Simulation summary

crystal	symmetry	functional	result
Nb$_{10}$PbSi	C2/m	r2SCAN	volume of the unit cell 434.4 Å³; number of formula units Z 2; volume per atom 18.10 Å³
SnTeS$_4$	P1	r²SCAN+D3(BJ)	volume of the unit cell (24 atoms) 574.7 Å³; volume per atom 23.95 Å³